Computed values

compound; symmetry; method; result
orthorhombic CaFeO3; -; r2SCAN+U; unit cell volume (20 atoms) 214.4 Å³
Cu2MgSiSe3S; Cm; r2SCAN; "conventional cell volume 335.7 Å³; number of atoms in the cell 16"
CsO3Br; R3m; LAK; "unit cell volume (hexagonal axes) 296.3 Å³; number of atoms in the cell 15; volume per atom 19.76 Å³"
GeSi7; P-4m2; PBEsol; "volume of the unit cell 162.8 Å³; number of formula units Z 1"
PbSnHfTiO6; F-43m; PBEsol; "unit cell volume 513.2 Å³; number of formula units Z 4"
TiFeSi; P-62m; r2SCAN; "volume of the unit cell 118.6 Å³; number of atoms in the cell 9; volume per atom 13.18 Å³"
BaCaAu2; P4/mmm; MACE-MPA-0 (machine-learned potential); "volume of the unit cell 113.4 Å³; number of formula units Z 1"
K4NaAlO4; I-4; PBE; "cell volume V 368.8 Å³; number of atoms in the cell 20"
K4InGa3S8; P1; MACE-MPA-0 (machine-learned potential); "volume of the unit cell 436.5 Å³; number of formula units Z 1"
Sc4HC2SbO; P63mc; r2SCAN; "unit cell volume 258.5 Å³; number of atoms in the cell 18"
beta-Cr2N; P-31m; PET-OMat-S (machine-learned potential); conventional cell volume (Z = 3) 86.51 Å³
CaAu2ZrSn2; R3m; PBE; "unit cell volume (hexagonal axes) 441.1 Å³; number of atoms in the cell 18"